DFT results

r²SCAN+rVV10 predicts that ordered HgTe0.5Se0.25S0.25 (space group I-42m) has a cell volume of 494.1 Å³, a number of atoms in the cell of 16 and a volume per atom of 30.88 Å³.

r²SCAN predicts that rhombohedral cesium germanium chloride (space group R3m) has a volume of the unit cell (hexagonal axes, Z = 3) of 493.0 Å³ and a volume per atom of 32.87 Å³.

PET-OMat-S (machine-learned potential) gives cubic perovskite MoBaO3 (space group Pm-3m) a volume of the conventional unit cell of 70.76 Å³, a number of formula units Z of 1 and a volume per atom of 14.15 Å³.

LDA predicts that ZrSe2 (space group P21/c) has a cell volume V of 266.4 Å³ and a number of formula units Z of 4.

r²SCAN predicts that silicon tetraiodide (SiI4) (space group Pbcn) has a unit-cell volume of 943.2 Å³ and a number of formula units Z of 4.

r²SCAN gives HfZr2Rh3 (space group Immm) a cell volume V (Z = 2) of 214.5 Å³.

PET-OMat-S (machine-learned potential) predicts that the ruthenium nickel silicide RuNiSi4 (space group C2/m) has a unit-cell volume (Z = 4) of 335.7 Å³ and a volume per atom of 13.99 Å³.

PBEsol gives WVO4 (space group Imm2) a unit cell volume (12 atoms) of 206.3 Å³ and a volume per atom of 17.19 Å³.

r²SCAN+U gives the cesium copper scandium fluoride CsCuScF6 (space group Imma) a volume of the conventional unit cell of 596.9 Å³ and a number of formula units Z of 4.

PET-OMat-S+D3(BJ) (machine-learned potential) predicts that Ga8Te2Se3S3 (space group Cm) has a unit-cell volume of 794.0 Å³, a number of formula units Z of 2 and a volume per atom of 24.81 Å³.

r²SCAN gives the calcium iridium palladium silicide Ca2Ir3PdSi4 (space group P-4m2) a unit-cell volume of 168.6 Å³, a number of formula units Z of 1 and a volume per atom of 16.86 Å³.

r²SCAN gives the manganese copper germanide MnCuGe (space group F-43m) a cell volume V (Z = 4) of 195.2 Å³.

PBEsol+D3(BJ) gives GeInSbSe (space group P3m1) (remark: doubtful: it relaxed to a cell whose proportions differ from the given one's by over 8%) a volume of the unit cell of 107.7 Å³ and a number of formula units Z of 1.

PBEsol gives ScPd6Sn2 intermetallic (space group P-62m) a volume of the conventional unit cell (Z = 1) of 147.4 Å³.

HSE06+D3 predicts that beta-gallium selenide has a volume of the unit cell of 200.3 Å³ and a number of atoms in the cell of 8.

SOGGA11 gives RuRhInSn intermetallic (space group F-43m) a unit cell volume (16 atoms) of 274.8 Å³ and a volume per atom of 17.17 Å³.

optB88-vdW predicts that ordered Mg0.25Cd0.75S0.75Se0.25 (space group Pmmm) has a unit cell volume (8 atoms) of 167.6 Å³ and a volume per atom of 20.96 Å³.

PBE predicts that BaNiSn3 intermetallic (space group I4mm) has a cell volume (10 atoms) of 262.0 Å³.

PET-MAD-S 1.6 (machine-learned potential) predicts that SrPt2Zn3 (space group P6/mmm) has a volume of the conventional unit cell (Z = 1) of 110.8 Å³ and a volume per atom of 18.47 Å³.

r²SCAN predicts that Hf15Ru intermetallic (space group Pm-3m) has a unit cell volume (Z = 1) of 343.3 Å³.

SevenNet-l3i5 (machine-learned potential) predicts that tetragonal YNbO4 (space group I41/a) has a volume of the conventional unit cell (Z = 4) of 308.6 Å³.

r²SCAN gives the potassium copper sulfide KCu3S2 (space group C2/m) a unit cell volume (24 atoms) of 426.2 Å³.

HSE12s gives YZrPb (space group P4/nmm) a unit cell volume (6 atoms) of 161.0 Å³.

OFR2 predicts that In2GaAlP3Bi (space group Cm) has a unit cell volume of 403.8 Å³ and a number of formula units Z of 2.

r²SCAN gives nickel monofluoride (NiF) (space group I-4m2) a unit cell volume of 43.68 Å³ and a number of atoms in the cell of 4.

r²SCAN+D4 predicts that CaF2-type cobalt disilicide has a unit-cell volume of 148.8 Å³, a number of atoms in the cell of 12 and a volume per atom of 12.40 Å³.

PBE predicts that InPGe (space group P63/mmc) (remark: doubtful: it relaxed to a cell whose proportions differ from the given one's by over 8%) has a volume of the conventional unit cell (6 atoms) of 139.3 Å³.

PBE+U predicts that the iron manganese oxide Fe2MnO5 (space group Cmcm) has a cell volume V of 369.3 Å³ and a number of atoms in the cell of 32.

PBEsol gives Co3FeNi2 intermetallic (space group P3m1) a unit cell volume of 63.01 Å³, a number of atoms in the cell of 6 and a volume per atom of 10.50 Å³.

r²SCAN predicts that uranium diboride (UB2) (space group P6/mmm) has a unit cell volume of 33.45 Å³, a number of atoms in the cell of 3 and a volume per atom of 11.15 Å³.

r²SCAN predicts that ErPdSn intermetallic (space group P-62m) has a cell volume V (Z = 3) of 191.0 Å³ and a volume per atom of 21.22 Å³.

r²SCAN+rVV10 gives Ti2SeS2 (space group Cmc21) a volume of the unit cell (40 atoms) of 726.0 Å³ and a volume per atom of 18.15 Å³.